DFT results

crystal & space group & theory & result \\
\hline
MgSc2S4 & R-3m & r²SCAN+D3(BJ) & unit cell volume (hexagonal axes, 21 atoms) 493.9 Å³ \\
NaTlMnCl5 & C2/c & r²SCAN+U+rVV10 & volume of the conventional unit cell 877.1 Å³; number of atoms in the cell 32 \\
Ba5CAs2 & P21 & r²SCAN & volume of the unit cell (Z = 6) 1845 Å³; volume per atom 38.44 Å³ \\
RhNiCu2Al4 & Imm2 & r²SCAN & unit cell volume (Z = 4) 406.7 Å³; volume per atom 12.71 Å³ \\